When triclinic WP2Se7 [P1] is calculated with r2SCAN+rVV10, the volume of the conventional unit cell is 1027 Å³ and the number of atoms in the cell is 40.
We ran r2SCAN+rVV10 on monoclinic Bi(IO3)(SO4) [P21/c] and found that its unit-cell volume is 531.6 Å³ and its number of atoms in the cell is 40.
When orthorhombic NiCu3Al4 [Cmmm] is calculated with DFT-PBEsol, the unit cell volume is 200.7 Å³ and the number of atoms in the cell is 16.
When hexagonal Mg2LaZn3 [P6/mmm] is calculated with PET-OMat-S (machine-learned potential), the cell volume is 124.3 Å³ and the number of formula units Z is 1.